Calculated properties

Within r2SCAN with HSE06 band edges, F on O's site in CuGaOS (P21/c) (in the growth that favours it most) is found to have a defect formation energy at the valence band maximum (q = +1) of 0.94 eV and a defect formation energy at the valence band maximum (q = -1) of 2.47 eV.
Within r2SCAN with HSE06 band edges, the point defect Al_Si in okayamalite (Ca2SiB2O7) (Δμ at the growth limit of lowest defect ΔHf) (remark: further charges may be stable) is found to have a defect formation energy at the valence band maximum (q = +1) of 2.21 eV, a defect formation energy at the valence band maximum (q = 0) of 1.69 eV and a defect formation energy at the valence band maximum (q = -1) of 3.00 eV.